Computed values

monoclinic In1 Li1 O6 Si2 (C2/c, #15) | r²SCAN | total spin moment: 0.00 μB per formula unit
orthorhombic Cl4 Cu3 Te4 (Fddd, #70) | optB86b-vdW (remark: the magnetic order is undecided) | total spin moment: 0.87 μB per formula unit
cubic Au3 V1 (Pm-3m, #221) | GGA-PBEsol (remark: other calculations of this phase find no net moment) | total spin moment: 3.39 μB per formula unit
monoclinic Br8 Ca3 Te5 Y4 (C2/m, #12) | r2SCAN+rVV10 | total spin moment: 0.00 μB per formula unit
orthorhombic As1 Cs2 Pd1 (Cmcm, #63) | r2SCAN+rVV10 | total spin moment: 0.6 μB per formula unit
hexagonal In1 La1 Pt2 (P63/mmc, #194) | r²SCAN | total spin moment: 0.00 μB per formula unit
TlAcSe2 (Fm-3m) | r2SCAN+rVV10 | total spin moment: 0.00 μB per formula unit
monoclinic Al2 Co1 Pt1 (P21, #4) | mBEEF (remark: another spin order may be lower) | total spin moment: 1.06 μB per formula unit
cubic Br6 Cs2 Er1 In1 (Fm-3m, #225) | r2SCAN+rVV10 (remark: 4f moments left out) | total spin moment: 0.00 μB per formula unit
orthorhombic F1 Mn1 O1 (Pnma, #62) | r2SCAN+U | total spin moment: 0.00 μB per formula unit
hexagonal As2 Ge1 Hf3 Ru3 (P-62m, #189) | GGA-PBEsol | total spin moment: 0.00 μB per formula unit
orthorhombic Be1 Ge1 P2 (Pna21, #33) | HSE | total spin moment: 0.00 μB per formula unit
cubic Au1 Co4 Sc1 (F-43m, #216) | GGA-PBEsol | total spin moment: 5.57 μB per formula unit
monoclinic Cu2 O7 Sr4 (P21/c, #14) | r2SCAN+U | total spin moment: 0.00 μB per formula unit
cubic Ba2 Ni1 O6 U1 (Fm-3m, #225) | r2SCAN+U (remark: the magnetic order is undecided) | total spin moment: 2.0 μB per formula unit
vaesite (NiS2) | B3LYP (remark: in its own antiferromagnetic order) | total spin moment: 0.00 μB per formula unit
trigonal Co3 H1 Zn1 (P3m1, #156) | GGA-PBEsol (remark: the magnetic order is undecided) | total spin moment: 4.0 μB per formula unit
rhombohedral Hf1 Mg1 O3 (R3c, #161) | PBE0 | total spin moment: 0.00 μB per formula unit
CoTi (Pm-3m) | GGA-PBEsol (remark: doubtful) | total spin moment: 0.73 μB per formula unit
orthorhombic B1 Cr1 (Cmcm, #63) | rev-vdW-DF2 | total spin moment: 0.00 μB per formula unit
Li4BaI5 (P4/nmm) | r²SCAN | total spin moment: 1.0 μB per formula unit
tetragonal Ir6 Mo1 U1 (P4/mmm, #123) | r²SCAN | total spin moment: 1.23 μB per formula unit
monoclinic Cs2 Li1 S4 Si1 (C2/m, #12) | r²SCAN | total spin moment: 0.00 μB per formula unit
AgAlSeS (P1) | r2SCAN+rVV10 | total spin moment: 0.00 μB per formula unit